SrCoN (P42/mmc)
functional: DFT-r2SCAN
V_zz(Sr): -9.68 ×10²¹ V/m²
EFG asymmetry parameter η at the Sr site: 0.00
absolute value of the nuclear quadrupole coupling constant of strontium: 71.4 MHz
highest-frequency Sr NQR line: 11.9 MHz
V_zz(Co): -3.15 ×10²¹ V/m²
EFG asymmetry parameter η at the Co site: 0.42

gallium(II) sulfide (GaS) (R3m, #160), at 300 K
functional: r²SCAN+rVV10
single-grain lattice thermal conductivity κ_l (a axis, 100 nm grain): 18 W m⁻¹ K⁻¹
single-grain lattice thermal conductivity κ_l (b axis, 100 nm grain): 18 W m⁻¹ K⁻¹
κ_L ∥ c (within one 100 nm grain): 0.95 W m⁻¹ K⁻¹

Al3Ga3InSb7 (R3m, #160)
functional: HSEsol
calculated direct band gap: 0.574 eV

Ba3Te2Se (P-3m1, #164), conduction electrons
functional: HSE06 + spin-orbit coupling
peak thermoelectric power factor per relaxation time at room temperature: 10 ×10¹⁰ W/(m K² s)
peak thermoelectric power factor per relaxation time at 600 K: 29 ×10¹⁰ W/(m K² s)
peak thermoelectric power factor per relaxation time at 900 K: 50 ×10¹⁰ W/(m K² s)

ZnPd4Mn (C2/m, #12)
functional: r²SCAN + spin-orbit coupling
magnetocrystalline anisotropy constant: 0.071 MJ/m³
magneto-crystalline anisotropy energy E_MCA: 0.039 meV per magnetic atom

Hg2Cd2SSe3 (P3m1, #156)
functional: PET-MAD-S 1.6 (machine-learned potential)
E_form: -0.50 eV per atom

Au4ZnGe2 (P4/mmm), on the lattice of Rh4ZnGe2
functional: DFT-r2SCAN
⟨d_NN⟩: 2.513 Å
average nearest-neighbor distance at the 12-coordinate Au site: 2.737 Å

Np2MgK2Se6 (C2/m, #12)
functional: r²SCAN+rVV10
⟨q_Bader⟩(K): 0.81 e
⟨q_Bader⟩(Mg): 1.69 e
⟨q_Bader⟩(Np): 1.92 e
⟨q_Bader⟩(Se): -1.19 e

La3AlSi2 (Pnma)
functional: DFT-r2SCAN
logarithmic volume derivative of the magnetic moment: 2.63
B: 50.3 GPa

PbLi2TeO6 (Pnn2, #34)
functional: DFT-r2SCAN
electron effective mass m_e* along the c direction: 0.40 m_0
m_e* along b: 0.43 m_0
electron effective mass m_e* along the a direction: 0.60 m_0

HfRu(111)/TiS2(0001) interface
functional: r²SCAN+rVV10 with HSE06 band edges
remark: this method failed a lab check: a barrier's change between two metals on one substrate
n-type barrier height: 0.26 eV
p-type barrier height: 0.36 eV

MgHf3S6 (C2/m), (131) surface
functional: r²SCAN+rVV10
specific surface energy: 0.71 J m-2